Compound, Symmetry, System, Functional, Remark, Result
CoIn4La, "Pmma, No. 51", -, r2SCAN meta-GGA, -, mean atoms-in-molecules (AIM) basin volume for La 24.6 Å3; mean atoms-in-molecules (AIM) basin volume for Co 16.4 Å3; mean atoms-in-molecules (AIM) basin volume for In 23.9 Å3
CaY2O4, Fd-3m, -, r2SCAN meta-GGA, -, "fixed-lattice el-ph contribution to dE_g/dT at room temperature -0.49 meV/K; electron-phonon zero-point renormalization of the band gap (fixed lattice) -452 meV; phonon-induced band gap shift at room temperature (fixed lattice, including zero-point motion) -520 meV"
SrIn2P2, P63/mmc, self-trapped hole, r²SCAN+rVV10, no self-trapped carrier was found, polaron binding energy 0.00 eV
Ir2La3PdSn3, "P-62m, No. 189", -, r2SCAN meta-GGA, -, Sn-site Vzz 10.7 ×10²¹ V/m²; Sn-site field-gradient asymmetry parameter 0.08